DFT results

tetragonal tantalum dioxide fluoride (TaO2F) (No. 123)
functional: PBEsol
cell volume (4 atoms): 60.25 Å³

trigonal Sc2WO6 (No. 150)
functional: r2SCAN
unit cell volume (Z = 3): 315.6 Å³
volume per atom: 11.69 Å³

cubic magnesium selenide (MgSe) (No. 223)
functional: r2SCAN
cell volume (Z = 6): 387.5 Å³
volume per atom: 32.29 Å³

monoclinic PdPtI4 (No. 7)
functional: PBEsol
unit cell volume: 376.1 Å³
number of atoms in the cell: 12

tetragonal ReMoO6 (No. 123)
functional: PBE
unit cell volume (8 atoms): 109.0 Å³

perovskite YTiO3 (No. 62)
functional: B3LYP
conventional cell volume: 236.6 Å³
number of atoms in the cell: 20
volume per atom: 11.83 Å³

monoclinic Ba2TeO5 (No. 15)
functional: r2SCAN
unit-cell volume (Z = 4): 511.0 Å³

rhombohedral BaPd2Ge (No. 166)
functional: PET-OMAD-S (machine-learned potential)
unit-cell volume (hexagonal axes): 272.9 Å³
number of formula units Z: 3

cubic SnPb3Se4 (No. 221)
functional: PBEsol
cell volume V: 223.5 Å³
number of atoms in the cell: 8

orthorhombic LuGa2Al4P7 (No. 44)
functional: PBEsol
unit cell volume (28 atoms): 599.3 Å³

monoclinic CsVP2S7 (No. 5)
functional: PBE
unit cell volume (Z = 2): 608.1 Å³

monoclinic KBrF2 (No. 12)
functional: PET-MAD-S 1.6 (machine-learned potential)
unit cell volume: 193.1 Å³
number of formula units Z: 2

tetragonal Ba3Ta4O12 (No. 123)
functional: r2SCAN
unit cell volume (76 atoms): 1050 Å³

tetragonal NbTiSi (No. 139)
functional: PBEsol
volume of the unit cell (Z = 4): 185.0 Å³

hexagonal Be7B2C3 (No. 186)
functional: r²SCANh
conventional cell volume: 164.2 Å³
number of atoms in the cell: 24

cubic NbCu2 (No. 227)
functional: r²SCAN-L
remark: doubtful: the cell isn't fully relaxed
conventional cell volume (24 atoms): 330.7 Å³

orthorhombic TiVSi4 (No. 22)
functional: PBEsol
cell volume V: 313.9 Å³
number of atoms in the cell: 24

orthorhombic MgGa4GeP6 (No. 21)
functional: r2SCAN
volume of the unit cell (24 atoms): 499.9 Å³

orthorhombic RhBi (No. 62)
functional: r2SCAN
unit cell volume: 168.0 Å³
number of atoms in the cell: 8

cubic Sc16RuGa6Al8Si (No. 225)
functional: r2SCAN
volume of the conventional unit cell (Z = 4): 2387 Å³
volume per atom: 18.65 Å³

monoclinic CaPdGe (No. 14)
functional: PBEsol
cell volume V (Z = 4): 240.0 Å³

rutile germanium(IV) oxide
functional: PBEsol
unit cell volume: 56.64 Å³
number of atoms in the cell: 6

tetragonal ordered Ta0.25Nb0.75BO4 (No. 115)
functional: HSE06
unit cell volume: 210.7 Å³
number of atoms in the cell: 24

triclinic Mg(PO2F2)2·2H2O (No. 2)
functional: HSE06+D3
conventional cell volume (17 atoms): 187.7 Å³